compound  space group  method  cell volume [Å³]  number of formula units Z  volume per atom [Å³]
LiNaK₂S₂  P4̄m2  PET-MAD-S 1.6 (machine-learned potential)  142.7  1  23.79
FeTh  Cmcm  r2SCAN meta-GGA  182.4  4  22.80